Computed values

r²SCAN+U gives Li2CrO3 (Immm) a density of 3.91 g/cm³, an energy above competing phases of 61 meV/atom and a states at Fermi level of 0.27 per eV per atom.